Calculated properties

1. Ga2SiSe (I-42d): DFT (PBEsol) m_e* 0.07 m_0
2. In2B2NSb3 (P3m1): PET-OMAD-S (machine-learned potential) min. optical phonon freq. at Γ (imag. as negative) 29.06 cm⁻¹
3. Hg3CdRh2 (Cmmm), [010] axis strained uniaxially by -1.5%: DFT (PBEsol) cell volume per atom 17.4 Å3/atom
4. AgLi3I4 (I-42m): r2SCAN meta-GGA min. optical phonon freq. at Γ (imag. as negative) 35.91 cm⁻¹, orientationally averaged electronic relative permittivity ε_r,∞ 3.370, orientationally averaged refractive index in the long-wavelength limit 1.836, birefringence n_∥ − n_⊥ relative to the optic axis -0.003
5. Sr2IO6 (P4/mnc): r2SCAN meta-GGA plasma energy ħω_p 0.46 eV, Fermi-surface rms average of v_F 1.07 ×10⁵ m/s, bulk resistivity × electron mean free path 277 ×10⁻¹⁶ Ω m², minimum plasma energy ħω_p 0.40 eV, largest principal plasma frequency 0.48 eV, ρ × λ (best axis) 269 ×10⁻¹⁶ Ω m²
6. GaPt2Pd4 (P1): r2SCAN meta-GGA plasma energy ħω_p 3.57 eV, Fermi-surface rms average of v_F 2.66 ×10⁵ m/s, bulk resistivity × electron mean free path 12.1 ×10⁻¹⁶ Ω m², minimum plasma energy ħω_p 3.25 eV, largest principal plasma frequency 3.89 eV, ρ × λ (best axis) 10.2 ×10⁻¹⁶ Ω m²
7. Cc Cu2GeSe3(010) on Fm-3m AgCl(110): r²SCAN+rVV10 with HSE06 band edges ΔE_v (Cu2GeSe3 relative to AgCl) 1.51 eV, ΔE_c (Cu2GeSe3 relative to AgCl) -0.36 eV
8. Sn3MgCl8 (C222): r²SCAN+rVV10 computed band gap 1.97 eV
9. MnInCrS4 (Imma), at 600 K: r2SCAN meta-GGA lattice contribution to the thermal conductivity along a within one grain of size 100 nm 2.7 W/(m K), b-axis lattice thermal conductivity of a single 100 nm grain 2.3 W/(m K), grain-interior phonon thermal conductivity parallel to c at 100 nm grain size 2.2 W/(m K)
10. (BaxSr1−x)2SiO4 (x = 0.375) (Pnma), random alloy: HSE06 hybrid DFT computed electronic band gap E_g with SOC included 6.30 eV, computed band gap bowing parameter 0.05 eV
11. GaAl3N4 (Pm-3m): HSEsol threshold energy for strong absorption (10 per micrometer) 6.734 eV, optical reflectivity at a wavelength of 589 nm 14.62 %, refractive index at a wavelength of 589 nm 2.239, 589 nm extinction coefficient 0.000, refractive index at a wavelength of 193 nm 2.812, 193 nm extinction coefficient 0.080
12. AgBaSF (P4/nmm): r2SCAN meta-GGA VB1–VB2 splitting 0.00 eV